Tl$_{2}$BiF$_{5}$ (thallium bismuth fluoride) (C2/c) by PBE -> net moment m per formula unit 0.00 Bohr magnetons